[r2SCAN+rVV10] BaSn2S3 (space group P21/m), at 300 K: 50% thermal conductivity accumulation frequency = 24 cm^-1, 90% thermal conductivity accumulation frequency = 75 cm^-1
[r2SCAN+rVV10] CuInGeSe₄ (space group I4̄, tetragonal), at T = 600 K: 50% thermal conductivity accumulation frequency = 32 cm^-1, 90% thermal conductivity accumulation frequency = 55 cm^-1
[r²SCAN] monoclinic lanthanum orthotantalate, at T = 300 K: 50% thermal conductivity accumulation frequency = 67 cm^-1, 90% thermal conductivity accumulation frequency = 289 cm^-1
[r²SCAN] spinel ZnCo₂S₄, at T = 300 K: 50% thermal conductivity accumulation frequency = 70 cm^-1, 90% thermal conductivity accumulation frequency = 179 cm^-1
[r²SCAN] strontium pyroantimonate (Sr₂Sb₂O₇) (space group Imma, orthorhombic), at T = 300 K: 50% thermal conductivity accumulation frequency = 56 cm^-1, 90% thermal conductivity accumulation frequency = 226 cm^-1